With DFT-r2SCAN, we obtain for orthorhombic AuRh₆Ti₅ in Immm a resistivity times mean free path along worst axis of 26.5 ×10⁻¹⁶ Ω m².

Calculations on PbTcO4 in P21/c with DFT-r2SCAN yield a resistivity times mean free path along worst axis of 202 ×10⁻¹⁶ Ω m² and a spin polarisation of current of 100 %.

Calculations on orthorhombic CSiV₃ in Cmcm with DFT-r2SCAN yield a resistivity times mean free path along worst axis of 25.5 ×10⁻¹⁶ Ω m².

Calculations on orthorhombic AlCu₆Ge in Pmm2 with DFT-r2SCAN yield a resistivity times mean free path along worst axis of 10.9 ×10⁻¹⁶ Ω m².

With DFT-r2SCAN, we obtain for orthorhombic RhSnY in Pnma a resistivity times mean free path along worst axis of 32.8 ×10⁻¹⁶ Ω m².

Calculations on hexagonal Al₉LaNi in P6₃/mmc with DFT-r2SCAN yield a resistivity times mean free path along worst axis of 24.1 ×10⁻¹⁶ Ω m².

With DFT-r2SCAN, we obtain for tetragonal LiRu₂Sc₃ in P4/mmm a resistivity times mean free path along worst axis of 17.8 ×10⁻¹⁶ Ω m².

With DFT-r2SCAN, we obtain for monoclinic Ag₂InSc₈ in C2/m a resistivity times mean free path along worst axis of 54.8 ×10⁻¹⁶ Ω m².